- In5Lu5Te8Se2 (R-3m, no. 166), gap: HSE06, wavelength: 365, period: 100, width: 30, height: 180: r2SCAN with the gap of HSE06, with independent particles n (film, λ = 365 nm) 4.06, k_film(365 nm) 2.49